When VMnRh4Ga2 intermetallic (P4/mmm) is calculated with r2SCAN, the Rh–Ga nearest-neighbor distance is 2.59 Å, the V–Rh nearest-neighbor distance is 2.59 Å and the Mn–Rh nearest-neighbor distance is 2.63 Å. When C3H5N5 (P21/c) (at 2 GPa) is calculated with r2SCAN+D3(BJ) (remark: without LO-TO splitting), the maximum zone-center phonon frequency (no LO-TO splitting) is 3245 cm^-1. We ran r2SCAN on the lutetium hafnium hydride LuHfH4 (P4/mmm) and found that its unsigned quadrupole coupling constant (QCC) of Hf is 6.35 MHz, its frequency of the uppermost Hf NQR line is 1.36 MHz, its zz component of the H electric-field-gradient tensor in its principal axis system is -0.15 ×10²¹ V/m², its η of the EFG at H is 0.94, its unsigned quadrupole coupling constant (QCC) of H is 0.010 MHz and its frequency of the uppermost H NQR line is 0.010 MHz. When Al2S3 (Imm2) is calculated with r2SCAN, the V/N is 21.8 Å³/atom. We ran r2SCAN+U on CaFe2O4 (Fd-3m) and found that its average Bader charge of Ca is 1.56 e, its average Bader charge of Fe is 1.91 e and its average Bader charge of O is -1.35 e. When Si0.75C0.25 glass (density 2.384 g/cm³) is calculated with r2SCAN+rVV10 (remark: a learned potential made the glass), the harmonic specific heat at 100 K is 0.248 J/(g K), the harmonic specific heat at 150 K is 0.423 J/(g K), the harmonic specific heat at 200 K is 0.562 J/(g K), the harmonic specific heat at 250 K is 0.667 J/(g K), the harmonic specific heat at 300 K is 0.745 J/(g K) and the harmonic specific heat at 400 K is 0.846 J/(g K). When the magnesium tin oxide Mg3Sn5O8 (Pm) is calculated with HSE12, the calculated largest energy gap near the Fermi level is 1.359 eV and the calculated energy separation between the highest filled and lowest empty states is 1.359 eV. When Ba_{Al} in Al40O60 glass is calculated with HSE06 (remark: this method missed its lab check; a learned potential made the glass; only 3 of 6 sites gave a value), the SD of vertical charge transition level from E_VBM across defect sites (q: 0 → -1) is 0.09 eV. When Ag2SnSe2S (Cmc21) is calculated with r2SCAN+rVV10, the average on-site force constant of Ag is 48 N/m, the average on-site force constant of Sn is 187 N/m, the average on-site force constant of Se is 117 N/m and the average on-site force constant of S is 115 N/m. When AuBiOTe (Cmme) (at 1.5 GPa) is calculated with HSE06, the calculated smallest direct gap is 0.557 eV. We ran r2SCAN+rVV10 on the lanthanum rhodium antimonide La3RhSb (Pnma) and found that its average Bader charge of La is 1.21 e, its average Bader charge of Rh is -1.92 e and its average Bader charge of Sb is -1.72 e. We ran MACE-MPA-0 (machine-learned potential) on the scandium cobalt zinc germanide ScCo2ZnGe2 (P-3m1) and found that its min. optical phonon freq. at Γ (imag. as negative) is 122.2 cm^-1. When La2PtZnIn (P21/m) is calculated with r2SCAN, the average Bader charge of La is 1.41 e, the average Bader charge of Pt is -1.44 e, the average Bader charge of Zn is -0.29 e and the average Bader charge of In is -1.09 e. We ran r2SCAN on Bi3Mg2Sb3O14 (R-3m) and found that its rigidity modulus is 88.0 GPa, its E-modulus is 224 GPa, its ν is 0.27, its density ρ is 7.49 g/cm³, its hydrostatic bulk modulus is 165 GPa and its universal anisotropy index A^U is 0.02. We ran Meep, on r2SCAN+U on the zirconium titanium oxide ZrTi2O3 (P-62m) and found that its WGP ER (λ = 365 nm) is 22.1 dB and its wire-grid transmission for the passed polarisation at 365 nm is 65 %. We ran r2SCAN on ZnGaAl4 intermetallic (P21/m) and found that its C44 is 29.3 GPa, its C55 is 27.2 GPa, its C66 is 27.0 GPa, its C15 is -0.4 GPa, its C25 is -0.8 GPa and its C35 is -1.5 GPa. We ran r2SCAN on NiIrSn4 intermetallic (P4/mmm) and found that its Sn 5p orbital occupancy per atom is 2.6 and its centroid of the occupied Sn 5p PDOS (E_F = 0) is -3.96 eV. When Sr2Ni4Sn3Ge (P-4m2) is calculated with r2SCAN, the spectral extent of optical hyperbolicity is 0.00 eV and the ⟨ε_2^inter⟩ (800–2500 nm) is 38. When Gd3NbO4S3 (Pna21) is calculated with r2SCAN, the maximum integrated spin magnetization within an atomic sphere is 6.88 μB, the mean spin splitting ⟨ΔE_s⟩ of the filled bands (topmost 1 eV) is 0.007 eV, the mean spin splitting ⟨ΔE_s⟩ of the empty bands (lowest 1 eV) is 0.002 eV and the relative energy of the lowest-lying non-altermagnetic spin structure (lowest altermagnet taken as zero) is 0.1 meV per magnetic atom. We ran MACE-MPA-0 (machine-learned potential) on AgCu2 intermetallic (Cmcm) and found that its V/N is 14.2 Å³/atom. When Ba2Sr6MnTi7O22 (Cmm2) is calculated with HSE06, the max. abs. magnetic moment per Mn atom (within atomic spheres) is 3.96 μB. When Ba2Rh3 intermetallic (P-3m1) is calculated with PBEsol, the enthalpy of formation is -0.10 eV per atom. We ran r2SCAN+rVV10 on Bi2Sn6Se9 (Cmcm) and found that its electron m* (∥ b) is 0.095 m_e, its effective mass of electrons along the crystallographic a axis is 0.13 m_e and its electron effective mass along c is 7.6 m_e. When L10 NiPt (P4/mmm) (no spin) is calculated with r2SCAN, the enthalpy of formation is -0.06 eV per atom. When Pt0.5Ni0.5 (alloy, Fm-3m) is measured, the formation enthalpy is -0.09601 eV/atom (298 K, solid solution, from solid Pt and Ni). We ran r2SCAN+U on Cr2(SO4)3 (R-3) and found that its root mean square atomic displacement (Cr, ∥ c, 298 K) is 0.068 Å, its rms thermal displacement of Cr atoms normal to the c axis at 298 K is 0.067 Å, its root mean square atomic displacement (S, ∥ c, 298 K) is 0.072 Å, its rms thermal displacement of S atoms normal to the c axis at 298 K is 0.068 Å, its root mean square atomic displacement (O, ∥ c, 298 K) is 0.108 Å and its rms thermal displacement of O atoms normal to the c axis at 298 K is 0.100 Å. When RhSiSe3Cl (P21/m) is calculated with r2SCAN+rVV10, the enthalpy of formation is -0.68 eV per atom. We ran PBEsol on La2NiCu3 intermetallic (Pmm2) and found that its V/N is 19.4 Å³/atom. When ordered CdS0.4Se0.6 (R3m) is calculated with HSE06, the V/N is 27.5 Å³/atom. When Se67Ge16Si11P6 glass is calculated with r2SCAN with HSE06's shift (remark: a learned potential made the glass), the n (λ = 1550 nm) is 2.317. When Sr5Pt3 intermetallic (P4/ncc) is calculated with r2SCAN, the Sr–Pt nearest-neighbor distance is 3.08 Å. When X1-Tm2SiO5 is calculated with r2SCAN, the C11 is 240 GPa, the C12 is 126 GPa, the C13 is 36.6 GPa, the C22 is 297 GPa, the C23 is 113 GPa and the C33 is 223 GPa. We ran r2SCAN on LaRh3Zn2 intermetallic (P6/mmm) and found that its volume-normalised absorption cross-section of a small spherical particle in water over 400–700 nm is 20 μm²/μm³ and its volume-normalised absorption cross-section of a small spherical particle in water over 700–1350 nm is 3.8 μm²/μm³.